Simulation summary

* iron silicide (FeSi3) (space group Cmmm): r2SCAN volume 13.3 Å³ per atom
* intermetallic Y3Zn2Ga (space group P4/mmm): r2SCAN+D3(BJ)-ATM volume 22.4 Å³ per atom